First-principles data

We ran DFT (r2SCAN) on the Hf-Nb-Fe-Sn compound Hf3NbFe4Sn4 in P-43m, #215 and found that its unit-cell volume is 235.3 Å³ and its number of atoms in the cell is 12.
When half-Heusler CoGeV is calculated with DFT (LDA), the unit-cell volume (12 atoms) is 157.8 Å³ and the volume per atom is 13.15 Å³.
When the barium yttrium ruthenium oxide Ba3YRu2O9 in P-3m1, #164 is calculated with DFT (r2SCAN), the volume of the unit cell is 210.0 Å³ and the number of formula units Z is 1.
When PdNi2InSb in P3m1 is calculated with MACE-MPA-0 (machine-learned potential), the cell volume is 84.11 Å³, the number of atoms in the cell is 5 and the volume per atom is 16.82 Å³.
We ran HSE12s on the Zr-Ti-Nb-Bi compound Zr4Ti2NbBi in Amm2, #38 and found that its unit cell volume is 338.4 Å³ and its number of formula units Z is 2.
We ran DFT (r2SCAN) on Ag7GdHgSe8Sn3Te4 in P1, #1 and found that its conventional cell volume is 713.3 Å³, its number of formula units Z is 1 and its volume per atom is 29.72 Å³.
We ran DFT-PBEsol on the Y-In-Bi compound Y10In3Bi3 in P-62m, #189 and found that its unit cell volume (16 atoms) is 451.0 Å³.
When CaClSeTl in R3m, #160 is calculated with r²SCAN+rVV10, the unit-cell volume (hexagonal axes, 12 atoms) is 351.0 Å³.
We ran hybrid DFT (HSE06) on the hafnium tantalum carbide HfTaC2 in R-3m, #166 and found that its conventional cell volume (hexagonal axes) is 140.0 Å³, its number of formula units Z is 3 and its volume per atom is 11.66 Å³.
When the vanadium hafnium sulfide VHfS4 in C2/m, #12 is calculated with rVV10, the unit cell volume (12 atoms) is 244.3 Å³ and the volume per atom is 20.36 Å³.
When sodium lanthanum sulfide in P21/c, #14 is calculated with DFT (r2SCAN), the unit cell volume (Z = 4) is 380.2 Å³ and the volume per atom is 23.76 Å³.
When C2Si2Zn in R-3m, #166 is calculated with DFT (r2SCAN), the unit cell volume (hexagonal axes, 15 atoms) is 187.3 Å³ and the volume per atom is 12.49 Å³.